DFT results

With r²SCAN and r²SCAN+rVV10, we obtain for monoclinic Cd3Te2Se (Cc) a maximum Pockels coefficient r_max of 5.84 pm/V, a maximum electro-optic figure of merit n³r of 114 pm/V and a maximum n³r/ε with ε along the applied field of 11.0 pm/V.

With r2SCAN meta-GGA, we obtain for SrSi7P10 (P1) a maximum Pockels coefficient r_max of 5.81 pm/V, a maximum electro-optic figure of merit n³r of 185 pm/V and a maximum n³r/ε with ε along the applied field of 10.8 pm/V.

Calculations on KMgBO3 (P213) with r2SCAN meta-GGA yield a maximum Pockels coefficient r_max of 0.10 pm/V, a maximum electro-optic figure of merit n³r of 0.36 pm/V, a maximum n³r/ε with ε along the applied field of 0.06 pm/V and a real part of the refractive index of 1.54.

Calculations on tetragonal Ca4GeSe5 (I4) with r²SCAN and r²SCAN+rVV10 yield a maximum Pockels coefficient r_max of 12.0 pm/V, a maximum electro-optic figure of merit n³r of 197 pm/V and a maximum n³r/ε with ε along the applied field of 15.5 pm/V.